cubic gallium antimonide by HSE06+D3 → conventional cell volume (8 atoms) 221.2 Å³, volume per atom 27.65 Å³
orthorhombic LiGd2AsS2 (No. 71) by r²SCAN → conventional cell volume 281.5 Å³, number of atoms in the cell 12
monoclinic ZrHf2GeO8 (No. 8) by GGA-PBEsol → conventional cell volume (24 atoms) 314.6 Å³
orthorhombic YCoAl2 (No. 63) by HISS → conventional cell volume 277.7 Å³, number of formula units Z 4
IrGa2 (C2/m) by MACE-MPA-0 (machine-learned potential) → conventional cell volume 188.9 Å³, number of atoms in the cell 12, volume per atom 15.74 Å³
cubic Ni3In (No. 221) by r²SCAN → conventional cell volume (Z = 1) 50.58 Å³
trigonal manganese(III) oxide (No. 163) by r²SCAN+U → conventional cell volume (Z = 4) 206.0 Å³
rhombohedral Ge2SiN4 (No. 160) by PET-MAD-S 1.6 (machine-learned potential) → conventional cell volume (hexagonal axes, Z = 6) 390.5 Å³
Sc2InN (R-3m) by MACE-MPA-0 (machine-learned potential) → conventional cell volume (hexagonal axes) 208.0 Å³, number of atoms in the cell 12
monoclinic Cs2NaNiF6 (No. 12) by r²SCAN+U → conventional cell volume (40 atoms) 669.2 Å³
orthorhombic LaZn4 (No. 63) by GGA-PBEsol → conventional cell volume (20 atoms) 375.7 Å³
monoclinic Pt3Cd3SnSb (No. 6) by PET-OMat-S (machine-learned potential) → conventional cell volume 169.9 Å³, number of atoms in the cell 8
tetragonal MnPtNi6 (No. 123) by MACE-MPA-0 (machine-learned potential) → conventional cell volume (8 atoms) 94.53 Å³
monoclinic Ba4BiPBr2 (No. 10) by r²SCAN+rVV10 → conventional cell volume (8 atoms) 318.0 Å³
Mn3Pt (P4mm) by LDA (remark: not the ground state) → conventional cell volume (Z = 1) 45.65 Å³, volume per atom 11.41 Å³
hexagonal CaGaPb (No. 194) by GGA-PBEsol → conventional cell volume (Z = 4) 310.8 Å³
cubic TiNb3 (No. 225) by MACE-MPA-0 (machine-learned potential) → conventional cell volume (16 atoms) 288.1 Å³
trigonal RbLiZnF6 (No. 149) by r²SCAN → conventional cell volume (Z = 1) 138.7 Å³
Pt3Cd (Cmmm) by r²SCAN → conventional cell volume 128.0 Å³, number of formula units Z 2, volume per atom 16.00 Å³
rocksalt lithium hydride by LAK → conventional cell volume (Z = 4) 64.96 Å³
tetragonal CaNi2Ge2 (No. 139) by GGA-PBEsol → conventional cell volume 161.0 Å³, number of atoms in the cell 10
rhombohedral Hf2GaO (No. 160) by HISS → conventional cell volume (hexagonal axes) 183.4 Å³, number of formula units Z 3
AuInS2 (P63/mmc) by r²SCAN → conventional cell volume (Z = 2) 190.7 Å³
Sr2TiLaO6 (Fm-3m) by LDA → conventional cell volume (40 atoms) 579.1 Å³